Simulation summary

r2SCAN meta-GGA run on Ti₂Pt₂AlSb [I4̄2d], at 300 K finished: cubic force at classical thermal amplitudes (% of harmonic) = 14, Γ_4ph as a percentage of Γ_total for heat-carrying phonons = 3, coherences' conductivity κC as a percentage of total lattice thermal conductivity = 1
r²SCAN+rVV10 run on MnPtS₄ [C2/m], at 300 K finished: cubic force at classical thermal amplitudes (% of harmonic) = 15, Γ_4ph as a percentage of Γ_total for heat-carrying phonons = 7, coherences' conductivity κC as a percentage of total lattice thermal conductivity = 0.00
r²SCAN+rVV10 run on sulvanite Cu₃NbTe₄ [P4̄3m], at 300 K finished: cubic force at classical thermal amplitudes (% of harmonic) = 19, Γ_4ph as a percentage of Γ_total for heat-carrying phonons = 9, coherences' conductivity κC as a percentage of total lattice thermal conductivity = 1
r2SCAN meta-GGA run on Cu4SnP10 [R3m], at 300 K finished: cubic force at classical thermal amplitudes (% of harmonic) = 17, Γ_4ph as a percentage of Γ_total for heat-carrying phonons = 15, coherences' conductivity κC as a percentage of total lattice thermal conductivity = 6
r²SCAN+rVV10 run on Mg₂TeSe [R3m], at 300 K finished: cubic force at classical thermal amplitudes (% of harmonic) = 22, Γ_4ph as a percentage of Γ_total for heat-carrying phonons = 16, coherences' conductivity κC as a percentage of total lattice thermal conductivity = 1
r2SCAN meta-GGA run on Cs₂PdC₂ [P3̄m1], at 300 K finished: cubic force at classical thermal amplitudes (% of harmonic) = 20, Γ_4ph as a percentage of Γ_total for heat-carrying phonons = 19, coherences' conductivity κC as a percentage of total lattice thermal conductivity = 3
r2SCAN meta-GGA run on NaLi₂Sb [Fm3̄m], at 300 K finished: cubic force at classical thermal amplitudes (% of harmonic) = 21, Γ_4ph as a percentage of Γ_total for heat-carrying phonons = 32, coherences' conductivity κC as a percentage of total lattice thermal conductivity = 4
r2SCAN meta-GGA run on Mg3Si9B36C [R3m], at 300 K finished: cubic force at classical thermal amplitudes (% of harmonic) = 13
r²SCAN+rVV10 run on ZnIn₂Te₃S [P1], at 600 K finished: cubic force at classical thermal amplitudes (% of harmonic) = 29, Γ_4ph as a percentage of Γ_total for heat-carrying phonons = 20, coherences' conductivity κC as a percentage of total lattice thermal conductivity = 4
r2SCAN meta-GGA run on stillwellite-type PrGeBO₅ [P3₁], at 600 K finished: cubic force at classical thermal amplitudes (% of harmonic) = 19, Γ_4ph as a percentage of Γ_total for heat-carrying phonons = 14, coherences' conductivity κC as a percentage of total lattice thermal conductivity = 33
r2SCAN meta-GGA run on zircon-type YAsO4 [I41/amd], at 300 K finished: cubic force at classical thermal amplitudes (% of harmonic) = 14, Γ_4ph as a percentage of Γ_total for heat-carrying phonons = 6, coherences' conductivity κC as a percentage of total lattice thermal conductivity = 3
r2SCAN meta-GGA run on MgSeO4 [Cmcm], at 300 K finished: cubic force at classical thermal amplitudes (% of harmonic) = 14, Γ_4ph as a percentage of Γ_total for heat-carrying phonons = 5, coherences' conductivity κC as a percentage of total lattice thermal conductivity = 4
r²SCAN+rVV10 run on MnAsSe₄ [C2/m], at 600 K finished: cubic force at classical thermal amplitudes (% of harmonic) = 27, Γ_4ph as a percentage of Γ_total for heat-carrying phonons = 11, coherences' conductivity κC as a percentage of total lattice thermal conductivity = 3
r²SCAN+U run on SrZnCoF₆ [P3̄1c], at 300 K finished: cubic force at classical thermal amplitudes (% of harmonic) = 25, Γ_4ph as a percentage of Γ_total for heat-carrying phonons = 11, coherences' conductivity κC as a percentage of total lattice thermal conductivity = 13
r2SCAN meta-GGA run on NaDyPd₆O₈ [Pm3̄], at 300 K finished: cubic force at classical thermal amplitudes (% of harmonic) = 16, Γ_4ph as a percentage of Γ_total for heat-carrying phonons = 11, coherences' conductivity κC as a percentage of total lattice thermal conductivity = 3
r2SCAN meta-GGA run on V₇S₈ [P1̄], at 300 K finished: cubic force at classical thermal amplitudes (% of harmonic) = 17, Γ_4ph as a percentage of Γ_total for heat-carrying phonons = 3, coherences' conductivity κC as a percentage of total lattice thermal conductivity = 3
r²SCAN+U run on Ga₂CrSbO₈ [Cmmm], at 300 K finished: cubic force at classical thermal amplitudes (% of harmonic) = 14, Γ_4ph as a percentage of Γ_total for heat-carrying phonons = 6, coherences' conductivity κC as a percentage of total lattice thermal conductivity = 4
r²SCAN+U run on FeP3O11 [C2/c], at 300 K finished: cubic force at classical thermal amplitudes (% of harmonic) = 13, Γ_4ph as a percentage of Γ_total for heat-carrying phonons = 19, coherences' conductivity κC as a percentage of total lattice thermal conductivity = 10
r²SCAN+U run on La₂NiMnO₆ [P2₁/c], at 300 K finished: cubic force at classical thermal amplitudes (% of harmonic) = 14, Γ_4ph as a percentage of Γ_total for heat-carrying phonons = 8, coherences' conductivity κC as a percentage of total lattice thermal conductivity = 11
r2SCAN meta-GGA run on CaPdSeO₆ [P312], at 600 K finished: cubic force at classical thermal amplitudes (% of harmonic) = 18, Γ_4ph as a percentage of Γ_total for heat-carrying phonons = 8, coherences' conductivity κC as a percentage of total lattice thermal conductivity = 4
r2SCAN meta-GGA run on Zr2FePtBi2 [I-42d], at 600 K finished: cubic force at classical thermal amplitudes (% of harmonic) = 19, Γ_4ph as a percentage of Γ_total for heat-carrying phonons = 6, coherences' conductivity κC as a percentage of total lattice thermal conductivity = 6
r2SCAN meta-GGA run on Ca2La3Sb3O14 [R-3m], at 600 K finished: cubic force at classical thermal amplitudes (% of harmonic) = 21, Γ_4ph as a percentage of Γ_total for heat-carrying phonons = 23, coherences' conductivity κC as a percentage of total lattice thermal conductivity = 37
r2SCAN meta-GGA run on wurtzite-derived Mg2SbN3 [Cmc21], at 300 K finished: cubic force at classical thermal amplitudes (% of harmonic) = 16, Γ_4ph as a percentage of Γ_total for heat-carrying phonons = 2, coherences' conductivity κC as a percentage of total lattice thermal conductivity = 0.00
r2SCAN meta-GGA run on Sc₄Zr₃O₁₂ [P1̄], at 300 K finished: cubic force at classical thermal amplitudes (% of harmonic) = 13, Γ_4ph as a percentage of Γ_total for heat-carrying phonons = 14, coherences' conductivity κC as a percentage of total lattice thermal conductivity = 27